KNaSb2S4 (P-1)
functional: r²SCAN+rVV10
cell volume: 416.3 Å³
number of atoms in the cell: 16
volume per atom: 26.02 Å³

MoSi2-type Hf2Cu (I4/mmm)
functional: PBEsol
unit cell volume (6 atoms): 108.1 Å³

orthorhombic YScZr4V6N6 (No. 25)
functional: r2SCAN
unit-cell volume (Z = 4): 943.9 Å³

hexagonal FePtAl intermetallic (No. 194)
functional: MACE-MPA-0 (machine-learned potential)
unit-cell volume (Z = 2): 84.57 Å³

hexagonal Nb2Mn3Pd intermetallic (No. 194)
functional: HISS
remark: doubtful: it relaxed to a cell whose proportions differ from the given one's by over 8%
conventional cell volume (Z = 2): 164.9 Å³

orthorhombic lead niobium oxide (PbNb6O16) (No. 38)
functional: HSE06
unit cell volume: 592.1 Å³
number of formula units Z: 2

tetragonal lutetium sulfide (Lu4S5) (No. 87)
functional: r2SCAN
conventional cell volume: 383.8 Å³
number of atoms in the cell: 18
volume per atom: 21.32 Å³

Cu3Au2Sn (C2)
functional: HSE06
volume of the conventional unit cell (Z = 2): 187.3 Å³

triclinic SrSe4Br6 (No. 2)
functional: r²SCAN+rVV10
cell volume: 343.6 Å³
number of atoms in the cell: 11
volume per atom: 31.24 Å³

orthorhombic PdNiSn2 intermetallic (No. 31)
functional: PET-OMat-S (machine-learned potential)
unit cell volume (Z = 2): 147.9 Å³

monoclinic lithium beryllium aluminum nitride (LiBe4AlN4) (No. 10)
functional: r2SCAN
unit cell volume (10 atoms): 69.50 Å³
volume per atom: 6.950 Å³

WSiGeO6 (P2)
functional: MACE-MPA-0 (machine-learned potential)
remark: doubtful: it relaxed to a cell whose proportions differ from the given one's by over 8%
cell volume (9 atoms): 157.3 Å³